1. NbCrPd14 [P4/mmm]: r²SCAN energy above hull 25 meV/atom, cohesive energy 4.39 eV/atom, states at Fermi level 1.05 per eV per atom, unenhanced Sommerfeld coefficient 39.7 mJ/(mol K²), density 11.33 g/cm³
2. Zr₂ZnSi [P2₁/m, no. 11]: r²SCAN energy above hull 38 meV/atom, cohesive energy 5.06 eV/atom, states at Fermi level 0.60 per eV per atom, unenhanced Sommerfeld coefficient 5.60 mJ/(mol K²), density 6.22 g/cm³